Computed values

Formula	Space group	System	Method	Remark	Result
Mg(NO3)2·2H2O	P21/c	holes	HSE06 with spin–orbit coupling	The holes are so heavy that they may hop rather than move in bands, which the calculation assumes	Seebeck coefficient at 300 K (doping 1e+18 per cm³) 796 μV/K; Seebeck coefficient at 300 K (doping 1e+19 per cm³) 597 μV/K; Seebeck coefficient at 300 K (doping 1e+20 per cm³) 400 μV/K; Seebeck coefficient at 300 K (doping 1e+21 per cm³) 210 μV/K
Ca2MgBi2	Cmc21	holes	HSE06 with spin–orbit coupling	-	Seebeck coefficient at 300 K (doping 1e+18 per cm³) 264 μV/K; Seebeck coefficient at 300 K (doping 1e+19 per cm³) 113 μV/K; Seebeck coefficient at 300 K (doping 1e+20 per cm³) 43 μV/K
CuGa5S8	P-42m	holes	r²SCAN with spin–orbit coupling	-	Seebeck coefficient at 300 K (doping 1e+18 per cm³) 686 μV/K; Seebeck coefficient at 300 K (doping 1e+19 per cm³) 488 μV/K; Seebeck coefficient at 300 K (doping 1e+20 per cm³) 293 μV/K; Seebeck coefficient at 300 K (doping 1e+21 per cm³) 111 μV/K
ordered CdSe0.5S0.5	P-4m2	holes	HSE06 with spin–orbit coupling	-	Seebeck coefficient at 300 K (doping 1e+18 per cm³) 497 μV/K; Seebeck coefficient at 300 K (doping 1e+19 per cm³) 307 μV/K; Seebeck coefficient at 300 K (doping 1e+20 per cm³) 148 μV/K; Seebeck coefficient at 300 K (doping 1e+21 per cm³) 56 μV/K
BaIr4S8	C2/m	holes	HSE06 with spin–orbit coupling	-	Seebeck coefficient at 300 K (doping 1e+18 per cm³) 602 μV/K; Seebeck coefficient at 300 K (doping 1e+19 per cm³) 406 μV/K; Seebeck coefficient at 300 K (doping 1e+20 per cm³) 228 μV/K; Seebeck coefficient at 300 K (doping 1e+21 per cm³) 87 μV/K
CuPtPS2	Cmc21	electron carriers	r²SCAN with spin–orbit coupling	The undoped crystal's own electrons and holes change the coefficient by 10 μV/K or more up to 10¹⁹ per cm³ at 300 K, up to 10²⁰ at 600 K and up to 10²⁰ at 900 K, and the second set's often at heavier doping and lower temperature too. Those values hang on the gap, and on giving electrons and holes the same relaxation time. r2SCAN usually makes a gap too narrow. HSE06 gives these bands a gap of 0.71 eV	Seebeck coefficient at 300 K (doping 1e+18 per cm³) -177 μV/K; Seebeck coefficient at 300 K (doping 1e+19 per cm³) -280 μV/K; Seebeck coefficient at 300 K (doping 1e+20 per cm³) -162 μV/K; Seebeck coefficient at 300 K (doping 1e+21 per cm³) -78 μV/K
Ag2AlBS4	I-4	electron carriers	HSE06 with spin–orbit coupling	-	Seebeck coefficient at 300 K (doping 1e+18 per cm³) -323 μV/K; Seebeck coefficient at 300 K (doping 1e+19 per cm³) -148 μV/K; Seebeck coefficient at 300 K (doping 1e+20 per cm³) -65 μV/K
InGaO3	R-3	holes	r²SCAN with spin–orbit coupling	-	Seebeck coefficient at 300 K (doping 1e+18 per cm³) 768 μV/K; Seebeck coefficient at 300 K (doping 1e+19 per cm³) 570 μV/K; Seebeck coefficient at 300 K (doping 1e+20 per cm³) 371 μV/K; Seebeck coefficient at 300 K (doping 1e+21 per cm³) 177 μV/K
BiSe2	C2/m	holes	HSE06 with spin–orbit coupling	-	Seebeck coefficient at 300 K (doping 1e+18 per cm³) 432 μV/K; Seebeck coefficient at 300 K (doping 1e+19 per cm³) 242 μV/K; Seebeck coefficient at 300 K (doping 1e+20 per cm³) 99 μV/K; Seebeck coefficient at 300 K (doping 1e+21 per cm³) 44 μV/K
Ir6Sn5B2	P-62m	electron carriers	HSE06 with spin–orbit coupling	-	Seebeck coefficient at 300 K (doping 1e+18 per cm³) -1 μV/K; Seebeck coefficient at 300 K (doping 1e+19 per cm³) -1 μV/K; Seebeck coefficient at 300 K (doping 1e+20 per cm³) -2 μV/K; Seebeck coefficient at 300 K (doping 1e+21 per cm³) -2 μV/K
Cs2GeSe4	C2/m	electrons	r²SCAN with spin–orbit coupling	-	Seebeck coefficient at 300 K (doping 1e+18 per cm³) -598 μV/K; Seebeck coefficient at 300 K (doping 1e+19 per cm³) -400 μV/K; Seebeck coefficient at 300 K (doping 1e+20 per cm³) -205 μV/K; Seebeck coefficient at 300 K (doping 1e+21 per cm³) -26 μV/K
Sr2Te3O8	C2/c	holes	HSE06 with spin–orbit coupling	The holes are so heavy that they may hop rather than move in bands, which the calculation assumes	Seebeck coefficient at 300 K (doping 1e+18 per cm³) 765 μV/K; Seebeck coefficient at 300 K (doping 1e+19 per cm³) 566 μV/K; Seebeck coefficient at 300 K (doping 1e+20 per cm³) 367 μV/K; Seebeck coefficient at 300 K (doping 1e+21 per cm³) 160 μV/K
BaMgGe	P4/nmm	electron carriers	HSE06 with spin–orbit coupling	-	Seebeck coefficient at 300 K (doping 1e+18 per cm³) 14 μV/K; Seebeck coefficient at 300 K (doping 1e+19 per cm³) 14 μV/K; Seebeck coefficient at 300 K (doping 1e+20 per cm³) 11 μV/K; Seebeck coefficient at 300 K (doping 1e+21 per cm³) -16 μV/K
HfTi2O6	C2/m	electron carriers	r²SCAN with spin–orbit coupling	-	Seebeck coefficient at 300 K (doping 1e+18 per cm³) -589 μV/K; Seebeck coefficient at 300 K (doping 1e+19 per cm³) -392 μV/K; Seebeck coefficient at 300 K (doping 1e+20 per cm³) -210 μV/K; Seebeck coefficient at 300 K (doping 1e+21 per cm³) -84 μV/K
InAsS	P21/m	electron carriers	r²SCAN with spin–orbit coupling	The undoped crystal's own electrons and holes change the coefficient by 10 μV/K or more up to 10²⁰ per cm³ at 300 K, up to 10²⁰ at 600 K and up to 10²¹ at 900 K, and the second set's often at heavier doping and lower temperature too. Those values hang on the overlap, and on giving electrons and holes the same relaxation time. r2SCAN can close a real gap. HSE06 gives these bands no gap	Seebeck coefficient at 300 K (doping 1e+21 per cm³) -40 μV/K
Ca3SiO4Br2	P-1	electrons	HSE06 with spin–orbit coupling	-	Seebeck coefficient at 300 K (doping 1e+18 per cm³) -371 μV/K; Seebeck coefficient at 300 K (doping 1e+19 per cm³) -183 μV/K; Seebeck coefficient at 300 K (doping 1e+20 per cm³) -55 μV/K
LaAlWO6	P312	electron carriers	HSE06 with spin–orbit coupling	-	Seebeck coefficient at 300 K (doping 1e+18 per cm³) -528 μV/K; Seebeck coefficient at 300 K (doping 1e+19 per cm³) -332 μV/K; Seebeck coefficient at 300 K (doping 1e+20 per cm³) -152 μV/K; Seebeck coefficient at 300 K (doping 1e+21 per cm³) -43 μV/K
HgGeS	Pmmn	electrons	r²SCAN with spin–orbit coupling	The undoped crystal's own electrons and holes change the coefficient by 10 μV/K or more up to 10²⁰ per cm³ at 300 K, up to 10²⁰ at 600 K and up to 10²⁰ at 900 K, and the second set's often at heavier doping and lower temperature too. Those values hang on the overlap, and on giving electrons and holes the same relaxation time. r2SCAN can close a real gap. HSE06 gives these bands no gap	Seebeck coefficient at 300 K (doping 1e+18 per cm³) -8 μV/K; Seebeck coefficient at 300 K (doping 1e+19 per cm³) -8 μV/K; Seebeck coefficient at 300 K (doping 1e+20 per cm³) -14 μV/K; Seebeck coefficient at 300 K (doping 1e+21 per cm³) -35 μV/K
V2O5	Fdd2	holes	HSE06 with spin–orbit coupling	The holes are so heavy that they may hop rather than move in bands, which the calculation assumes	Seebeck coefficient at 300 K (doping 1e+18 per cm³) 800 μV/K; Seebeck coefficient at 300 K (doping 1e+19 per cm³) 601 μV/K; Seebeck coefficient at 300 K (doping 1e+20 per cm³) 403 μV/K; Seebeck coefficient at 300 K (doping 1e+21 per cm³) 208 μV/K
Ag2SiF6	C2/m	holes	HSE06 with spin–orbit coupling	The holes are so heavy that they may hop rather than move in bands, which the calculation assumes	Seebeck coefficient at 300 K (doping 1e+18 per cm³) 825 μV/K; Seebeck coefficient at 300 K (doping 1e+19 per cm³) 627 μV/K; Seebeck coefficient at 300 K (doping 1e+20 per cm³) 429 μV/K; Seebeck coefficient at 300 K (doping 1e+21 per cm³) 239 μV/K
InAsS3	Cmc21	electrons	HSE06 with spin–orbit coupling	-	Seebeck coefficient at 300 K (doping 1e+18 per cm³) -442 μV/K; Seebeck coefficient at 300 K (doping 1e+19 per cm³) -250 μV/K; Seebeck coefficient at 300 K (doping 1e+20 per cm³) -95 μV/K; Seebeck coefficient at 300 K (doping 1e+21 per cm³) -33 μV/K
C14H16N14Zn	C2/m	electron carriers	HSE06 with spin–orbit coupling	-	Seebeck coefficient at 300 K (doping 1e+18 per cm³) -583 μV/K; Seebeck coefficient at 300 K (doping 1e+19 per cm³) -386 μV/K; Seebeck coefficient at 300 K (doping 1e+20 per cm³) -196 μV/K; Seebeck coefficient at 300 K (doping 1e+21 per cm³) -48 μV/K
Na3AuO2	P42/mnm	electron carriers	HSE06 with spin–orbit coupling	-	Seebeck coefficient at 300 K (doping 1e+18 per cm³) -534 μV/K; Seebeck coefficient at 300 K (doping 1e+19 per cm³) -337 μV/K; Seebeck coefficient at 300 K (doping 1e+20 per cm³) -154 μV/K; Seebeck coefficient at 300 K (doping 1e+21 per cm³) -76 μV/K
CaInNbO5	C2/c	holes	r²SCAN with spin–orbit coupling	-	Seebeck coefficient at 300 K (doping 1e+18 per cm³) 734 μV/K; Seebeck coefficient at 300 K (doping 1e+19 per cm³) 536 μV/K; Seebeck coefficient at 300 K (doping 1e+20 per cm³) 337 μV/K; Seebeck coefficient at 300 K (doping 1e+21 per cm³) 140 μV/K